Simulation summary

At the r2SCAN level, Sr2PtSnO6 in P21/c shows a m*h,b of 1.8 m0, a hole band mass in a direction inclined at 8° to [100] of 1.9 m0 and a hole effective mass mh* at 8° from the (001) normal of 2.2 m0. According to r2SCAN+U, TlBi2CrO6 in R3 has a hole effective mass in the ab plane of 2.4 m0 and a mh* (∥ c) of 5.4 m0. At the r2SCAN+rVV10 level, SrSn2S4 in Pnma shows an effective mass of holes in the a direction of 1.2 m0, a m*h,b of 2.5 m0 and a mh* (∥ c) of 2.7 m0. At the r2SCAN level, FrAg(NO3)2 in C2/m shows a mh* (∥ c) of 3.6 m0 and a m*h,b of 16 m0. According to r2SCAN+rVV10, C11H8Br2 in P-1 has an effective hole mass 5° away from the [1−10] direction of 1.7 m0, an effective hole mass 2° away from the [11−1] direction of 2.4 m0 and an effective hole mass 13° away from the [111] direction of 3.0 m0. According to r2SCAN+rVV10, Y(HSeO3)(SeO3)·2H2O in P212121 has a m*h,b of 3.3 m0, an effective mass of holes in the a direction of 7.0 m0 and a mh* (∥ c) of 46 m0. At the r2SCAN level, RaZnOS in Cmcm shows a mh* (∥ c) of 0.37 m0, a m*h,b of 1.6 m0 and an effective mass of holes in the a direction of 2.6 m0. According to r2SCAN+rVV10, Ba2HOBr in P3m1 has a hole effective mass in the ab plane of 5.3 m0 and a mh* (∥ c) of 17 m0. According to r2SCAN+U, MgCoMn3O8 in C2/m has an effective hole mass 9° away from the [10−1] direction of 1.1 m0, a m*h,b of 1.4 m0 and an effective hole mass 26° away from the [101] direction of 2.2 m0. According to r2SCAN+rVV10, Bi3ScS6 in R-3 has a hole effective mass in the ab plane of 1.4 m0 and a mh* (∥ c) of 1.3 m0.